Calculations on orthorhombic Ti2S3Te (space group Pmn2_1) with rev-vdW-DF2 yield an average volume per atom of 22.0 A^3/atom.
With r²SCAN+U, we obtain for orthorhombic CuMg14CdO16 (space group Pmmm) an incompressibility of 166 GPa.
Calculations on KHI2 (space group I4/mcm) with RPA@r²SCAN yield a formation energy of -0.94 eV per atom.
Calculations on hexagonal Y5Ge3S (space group P6_3/mcm) with r²SCAN yield a spontaneous magnetization of 0.042 T and a degree of spin polarisation at the Fermi energy of 29 %.
With r²SCAN with HSE06 band edges, we obtain for K on Ba's site in BaPdTeO6 (space group P312) (in equilibrium with the phases into which the crystal would decompose) (remark: further charges may be stable) a midgap formation energy of 0.78 eV.
Calculations on tetragonal BaSr2MgO (space group P4/mmm) with r²SCAN+rVV10 yield a width of the photon-energy range with hyperbolic dispersion of 0.00 eV and an absorptive part ε2 of the interband dielectric function averaged from 800 to 2500 nm of 17.
With r²SCAN, we obtain for monoclinic La2PtAu2 (space group C2/m) a second-order elastic constant C11 of 71.4 GPa, a second-order elastic constant C12 of 56.1 GPa, a second-order elastic constant C13 of 60.4 GPa, a second-order elastic constant C22 of 115 GPa, a second-order elastic constant C23 of 66.8 GPa and a second-order elastic constant C33 of 91.4 GPa.
Calculations on cobalt-boron metallic glass (76 at.% Co and 24 at.% B) with r²SCAN (remark: a learned potential made the glass) yield a gravimetric density of 8.295 g/cm^3, a CN_avg of 12.175, a mean nearest-neighbour bond distance of 2.382 Å and a formation energy of 0.016 eV per atom.